DFT results

With r2SCAN with HSE06 band edges, we obtain for vanadium replacing Ca in Ca3OSi (Imma) (Wyckoff site 8g, x = 0.25, y = 0.52, z = 0.25, growth conditions minimizing the defect's E_form) a formation energy with Fermi level at valence band top (charge +2) of 2.83 eV, a formation energy with Fermi level at valence band top (charge 0) of 1.92 eV and a formation energy with Fermi level at valence band top (charge -1) of 2.91 eV.
With DFT (r2SCAN), we obtain for Np-237 Mossbauer data on Ba2NpO6Y (C2/m) an isomer shift against NpAl2 (Np) of -39 mm/s.
Calculations on Hf2Ni4Sb4Ti (I-42m) with r2SCAN + spin-orbit coupling (remark: The undoped crystal's own electrons and holes change the coefficient by 10 μV/K or more up to 10¹⁸ per cm³ at 600 K and up to 10¹⁹ at 900 K, and the second set's often at heavier doping and lower temperature too. Those values hang on the gap, and on giving electrons and holes the same relaxation time. HSE06 gives these bands a gap of 0.73 eV) yield a undoped Seebeck coefficient (300 K) of 225 μV/K, a undoped Seebeck coefficient (600 K) of 48 μV/K and a undoped Seebeck coefficient (900 K) of -27 μV/K.
With r2SCAN with HSE06 band edges, we obtain for O replacing As in AsCdGaS (R3m) (growth conditions giving the lowest defect formation energy) a formation energy with Fermi level at valence band top (charge +1) of 1.41 eV and a formation energy with Fermi level at valence band top (charge -1) of 3.75 eV.
Calculations on Co2Mg3Nd4 (P2/m) with DFT (r2SCAN) yield a mean energy of a set of vacancies of 1.29 eV.
Calculations on Mg2MnO6Sb (P1) with r2SCAN+U yield a volume of 10.6 Å³ per atom.
With r2SCAN+rVV10, we obtain for MgSb4Te7 (P-3m1) (at 300 kelvin) a lattice thermal conductivity (a) of 1.7 W/(m K) and a lattice thermal conductivity (b) of 1.7 W/(m K).
Calculations on Re6IrPd (P-6m2) with DFT (r2SCAN) yield an electrons per atom (filled shells, Re 5d) of 5.9, a band centre from the Fermi level (filled shells, Re 5d) of -3.17 eV, an electrons per atom (filled shells, Ir 5d) of 7.8, a band centre from the Fermi level (filled shells, Ir 5d) of -3.47 eV, an electrons per atom (filled shells, Pd 4d) of 9.0 and a band centre from the Fermi level (filled shells, Pd 4d) of -4.17 eV.